First-principles data

Fm-3m Pd(110) on Pm-3m LaAlO3(110) by r2SCAN+rVV10 with HSE06 band edges (remark: this method failed a lab check: a barrier's change between two metals on one substrate) → E$_{c}$ − E$_{F}$ at the interface 2.02 eV, E$_{F}$ − E$_{v}$ at the interface 2.85 eV
MnRhPdGa (space group I-4m2) by r2SCAN → shortest Mn–Pd bond length 2.65 Å, shortest Mn–Rh bond length 2.65 Å, shortest Rh–Ga bond length 2.65 Å
tetragonal NiCuZn$_{6}$ (space group I4/mmm) by r2SCAN → V$_{zz}$(Ni) 1.24 ×10²¹ V/m², asymmetry parameter of the electric field gradient at Ni 0.00, magnitude of the Ni quadrupole coupling constant 4.86 MHz, maximum nickel nuclear quadrupole resonance (NQR) frequency 2.43 MHz, V$_{zz}$(Cu) 2.39 ×10²¹ V/m², asymmetry parameter of the electric field gradient at Cu 0.00
tetragonal ordered Cd$_{0.5}$Zn$_{0.5}$S (space group P$\bar{4}$m2), point defect V$_{\mathrm{Cd}}$ by r2SCAN with HSE06 band edges (remark: further charges may be stable) → ε(2+/0) − E$_{v}$ 0.61 eV, E$_{c}$ − ε(2+/0) 1.93 eV, ε(−/2−) − E$_{v}$ 1.18 eV, E$_{c}$ − ε(−/2−) 1.36 eV
monoclinic MgPSeS$_{2}$ (space group C2/m), point defect V$_{\mathrm{Mg}}$ by r2SCAN+rVV10 with HSE06 band edges (remark: further charges may be stable) → ε(2+/+) − E$_{v}$ 0.09 eV, E$_{c}$ − ε(2+/+) 3.36 eV, ε(+/0) − E$_{v}$ 0.57 eV, E$_{c}$ − ε(+/0) 2.88 eV, ε(0/−) − E$_{v}$ 0.84 eV, E$_{c}$ − ε(0/−) 2.61 eV
rhombohedral Zr$_{2}$Ta$_{3}$Mo (space group R$\bar{3}$m) by r2SCAN → rigidity modulus 51.0 GPa, modulus of elasticity in tension 139 GPa, Poisson coefficient 0.36, volumetric mass density 11.5 g/cc, bulk modulus 167 GPa, universal anisotropic index 0.25
PrNi2As2 (space group P4/nmm) by r2SCAN → bulk modulus K 127 GPa
tetragonal Hf$_{2}$ZrInC (space group P4/mmm), keeping the Hf$_{2}$TiInC lattice by HSE06 (remark: without LO-TO splitting) → ω$_{max}$(Γ) 812 1/cm
monoclinic GeSe$_{2}$F$_{5}$ (space group C2/m) by r2SCAN+rVV10 → imaginary dielectric function ε$_{2}$ (interband only) at 3 eV 1.2, imaginary dielectric function ε$_{2}$ (interband only) at 5 eV 3.8
hexagonal LuPtP (space group P$\bar{6}$m2) by PET-OMAD-S (machine-learned potential) → mean atomic volume 17.9 Å³ per atom
tetragonal CaMg$_{30}$ZnO$_{32}$ (space group P4/mmm) by r2SCAN → V$_{zz}$(Ca) 0.059 ×10²¹ V/m², asymmetry parameter of the electric field gradient at Ca 0.00, magnitude of the Ca quadrupole coupling constant 0.058 MHz, maximum calcium nuclear quadrupole resonance (NQR) frequency 0.012 MHz, V$_{zz}$(Zn) 0.94 ×10²¹ V/m², asymmetry parameter of the electric field gradient at Zn 0.00
triclinic Na$_{5}$Li$_{4}$Ti$_{5}$O$_{14}$ (space group P1) by r2SCAN+U → electron occupation of the 3d subshell per titanium atom 2.0, DOS-weighted average of E − E$_{VBM}$ over occupied Ti 3d states -5.29 eV, electron occupation of the 2p subshell per oxygen atom 5.1, DOS-weighted average of E − E$_{VBM}$ over occupied O 2p states -4.58 eV
TlHgO (space group C2/m), at 300 K by r2SCAN+rVV10 → a-axis κ$_{ph}$ within one 100 nm crystallite 2.1 W m⁻¹ K⁻¹, single-grain lattice thermal conductivity κ$_{l}$ (b axis, 100 nm grain) 1.1 W m⁻¹ K⁻¹, lattice thermal conductivity κ$_{L}$ of an individual 100 nm crystallite along the c axis 1.5 W m⁻¹ K⁻¹
trigonal Si$_{4}$CGe$_{3}$ (space group P3m1) by MS1 → E$_{form}$ 0.31 eV/atom
orthorhombic Na$_{2}$HgGaF$_{8}$ (space group Cmmm) by r2SCAN shifted to the HSE06 gap → theoretical onset–gap separation (E$_{onset}$ − E$_{gap}$) 0.00 eV, energy at which direct absorption first reaches 10 per micrometre 1.90 eV, η$_{max}$ of an ideal 0.5 μm thick solar cell (direct transitions only) 21.9 %
rocksalt NaCl (space group Fm$\bar{3}$m) by HSE06 → theoretical band-gap energy 6.46 eV; vs experiment: band gap 8.5 eV (NaCl structure, approximate value)
cubic TaNb$_{6}$Ga (space group Pm$\bar{3}$) by r2SCAN → theoretical band-gap energy 0.00 eV
NiRhPd4 (space group C2/m) by r2SCAN → 11 component of the elastic stiffness tensor in Voigt notation 304 GPa, 12 component of the elastic stiffness tensor in Voigt notation 104 GPa, 13 component of the elastic stiffness tensor in Voigt notation 153 GPa, 22 component of the elastic stiffness tensor in Voigt notation 301 GPa, 23 component of the elastic stiffness tensor in Voigt notation 161 GPa, 33 component of the elastic stiffness tensor in Voigt notation 254 GPa
trigonal Pd$_{2}$Au$_{7}$ (space group P$\bar{3}$1m) by r2SCAN → electronic DOS in a window of about ±0.4 eV centered on the Fermi energy 0.360 states/eV per atom
Hg(PF6)I (space group P1) by r2SCAN+rVV10 → shortest P–F bond length 1.58 Å, shortest Hg–F bond length 2.50 Å, shortest Hg–I bond length 2.69 Å
monoclinic Sr$_{4}$In$_{5}$Ge$_{2}$ (space group P2/m) by r2SCAN → nearest-neighbour Ge–Ge distance 2.48 Å, shortest In–Ge bond length 2.70 Å, nearest-neighbour In–In distance 2.88 Å, shortest Sr–Ge bond length 3.42 Å
tetragonal KMgBi (space group P4/nmm) by r2SCAN+rVV10 → m$_{e}$* (DOS) 0.10 m_0, N$_{C}$ (300 K) 8.2e+17 per cm³, energy distance from the lowest conduction band to the next 0.55 eV, hole effective mass m$_{h}$* 0.53 m_0, hole density-of-states effective mass 3.8 m_0, effective density of states in the valence band at 300 K 1.8e+20 per cm³
CoIr3 (space group Pm-3m), +1.2% biaxial strain in the (001) plane by PBEsol → mean atomic volume 13.3 Å³ per atom
hexagonal Ba$_{3}$MgTiWO$_{9}$ (space group P6$_{3}$mc) by r2SCAN → bulk-to-shear modulus ratio 1.85, longitudinal sound velocity 5.62 km/s, S-wave velocity V$_{S}$ 3.15 km/s, Debye velocity 3.50 km/s, Debye temperature 435 K, κ$_{min}$ 1.2 W m⁻¹ K⁻¹